Simulation summary

NaAlAsH (P6₃mc, #186) by PBE0 => cell volume V 149.7 Å³, number of atoms in the cell 8, volume per atom 18.72 Å³
Sc3MnRu2 (P4/mmm) by MACE-MPA-0 (machine-learned potential) => unit cell volume 103.2 Å³, number of formula units Z 1
Li2Co3F8 (C2/m) by r2SCAN+U => volume of the unit cell (26 atoms) 299.3 Å³
ScFePt₂ (P4/mmm, #123) by r²SCAN => unit-cell volume (Z = 1) 61.48 Å³
Ca₂PbI₆ (R3̄m, #166) by r2SCAN+rVV10 => unit cell volume (hexagonal axes) 1106 Å³, number of atoms in the cell 27, volume per atom 40.98 Å³
InAl₇N₅As₃ (Pm, #6) by r²SCAN => cell volume (16 atoms) 239.1 Å³
zinc blende SiGe by PET-OMAD-S (machine-learned potential) => volume of the unit cell 169.6 Å³, number of formula units Z 4
Ta2RuRh (Fm-3m) by SG4 => cell volume (Z = 4) 250.4 Å³, volume per atom 15.65 Å³
HfPtSi (F4̄3m, #216) by PET-MAD-S 1.6 (machine-learned potential) => conventional cell volume 223.0 Å³, number of atoms in the cell 12
La2CuFeO6 (R-3) by r2SCAN+U => unit cell volume (hexagonal axes, Z = 3) 354.3 Å³
Hf₃NbO₈ (Cmmm, #65) by r²SCAN => volume of the unit cell 253.2 Å³, number of formula units Z 2
Na₄NpO₅ (I4/m, #87) by HISS => volume of the conventional unit cell (20 atoms) 258.4 Å³
Ca₄InBi (Pmc2₁, #26) by r2SCAN+rVV10 => unit cell volume (12 atoms) 387.4 Å³
HfZn₂Ge (P4/mmm, #123) by HSE => unit cell volume (4 atoms) 65.44 Å³, volume per atom 16.36 Å³
Mg₂Pt₂TiMnO₈ (C2/m, #12) by PET-OMat-S (machine-learned potential) => volume of the unit cell (Z = 2) 351.9 Å³
CsCl-type LiAg (Pm3̄m, #221) by SevenNet-0 (machine-learned potential) => unit cell volume 32.29 Å³, number of atoms in the cell 2
La₂PdO₂ (I4/mmm, #139) by r2SCAN+D3(BJ)-ATM => unit cell volume 204.0 Å³, number of formula units Z 2
Sr₂MnO₃ (C2/c, #15) by GGA-PBEsol (remark: not the ground state) => volume of the conventional unit cell (Z = 8) 730.4 Å³
half-Heusler lithium zinc nitride by r²SCAN => cell volume 115.1 Å³, number of atoms in the cell 12, volume per atom 9.590 Å³
NbRh6Ga (P4/mmm) by PET-OMat-S (machine-learned potential) => unit cell volume (Z = 1) 116.1 Å³
beryllium arsenide (P6₃/mmc, #194) by PET-OMat-S (machine-learned potential) => volume of the unit cell (Z = 2) 155.3 Å³, volume per atom 15.53 Å³
ZnCdGe₂O₆ (R3, #146) by GGA-PBE => unit cell volume (hexagonal axes) 333.2 Å³, number of atoms in the cell 30
WSi₂Ru (Fm3̄m, #225) by GGA-PBEsol => volume of the conventional unit cell 210.4 Å³, number of atoms in the cell 16
TiVSi (P4/nmm, #129) by MACE-MPA-0 (machine-learned potential) => unit cell volume 85.88 Å³, number of atoms in the cell 6